Calculated properties

ScMgAuGa in F-43m by r2SCAN meta-GGA → per-atom electron population of the occupied Ga(4p) states 3.0, centroid of the occupied Ga 4p PDOS (EF = 0) -2.78 eV